Computed values

crystal & functional & remark & result \\
\hline
amorphous SiZrO4 on GaSb & r2SCAN with hybrid band edges & a learned potential made the glass; this method failed its lab check & electron injection barrier 2.404 eV; hole injection barrier 4.388 eV \\
cubic TiIr$_3$(100)/hexagonal GaN(11-20) stack & r2SCAN+rVV10 with HSE06 band edges & this method failed a lab check: a barrier's change between two metals on one substrate & n-SBH 1.40 eV; p-SBH 1.80 eV \\
Pt(111) on top of BaO-terminated BaZrO$_3$(001) & r2SCAN+rVV10 with HSE06 band edges & - & n-SBH 2.81 eV \\
Cu/Ga$_2$AsP(001) Schottky contact & r2SCAN with HSE06 band edges & this method failed a lab check: a barrier's change between two contacts on one III–V crystal; this method failed a lab check: a barrier's change between two nitrides or other such compounds on Si or Ge & n-SBH 1.11 eV; p-SBH 0.695 eV \\
LuSi/3C-SiC(110) Schottky contact & r2SCAN with HSE06 band edges & this method failed its lab check & n-SBH 0.79 eV; p-SBH 1.43 eV \\
tetragonal WSi$_2$(001)/hexagonal GaS(0001) stack & r2SCAN+rVV10 with HSE06 band edges & this method failed a lab check: a barrier's change between two metals on one substrate & n-SBH 0.734 eV; p-SBH 1.54 eV \\
cubic TiC(100)/tetragonal LaCuOS(001) stack & r2SCAN+rVV10 with HSE06 band edges & this method failed a lab check: a barrier's change between two metals on one substrate & n-SBH 2.20 eV; p-SBH 0.661 eV \\
fcc Ag(111)/orthorhombic Si$_2$N$_2$O(100) stack, fit 3 & r2SCAN+rVV10 with HSE06 band edges & this method failed a lab check: a barrier's change between two metals on one substrate & n-SBH 4.30 eV; p-SBH 2.35 eV \\
C15 LuIr$_2$(110)/antifluorite Na$_2$O(110) stack & r2SCAN+rVV10 with HSE06 band edges & this method failed a lab check: a barrier's change between two metals on one substrate & n-SBH 0.35 eV; p-SBH 3.24 eV \\
Hf/InP(100) Schottky contact & r2SCAN with HSE06 band edges & this method failed a lab check: a barrier's change between two contacts on one III–V crystal; this method failed a lab check: a barrier's change between two nitrides or other such compounds on Si or Ge & n-SBH 0.29 eV; p-SBH 1.04 eV \\
hexagonal YCu$_5$(10-10)/enargite-type Cu$_3$PSe$_4$(010) stack & r2SCAN+rVV10 with HSE06 band edges & this method failed a lab check: a barrier's change between two metals on one substrate & n-SBH 0.625 eV; p-SBH 0.447 eV \\
ScRh3 on Ga2AsSb(110) & r2SCAN with HSE06 band edges & this method failed its lab check & n-SBH 0.08 eV; p-SBH 0.33 eV \\